Computed values

Formula  Space group  Functional  Result
NiCu2Al  F-43m  PBEsol  cell volume 185.4 Å³; number of formula units Z 4; volume per atom 11.59 Å³
In3P2As  P3m1  PET-OMat-S (machine-learned potential)  unit cell volume 164.9 Å³; number of atoms in the cell 6